Calculations on Sc4Zn3CdSn4 [Imm2] with vdW-DF-C09 (remark: doubtful: it includes the strain energy of another functional's geometry) yield an enthalpy of mixing ΔH$_{mix}$ from the P63/mmc end members ScZnSn and ScCdSn of 7.395 meV/atom.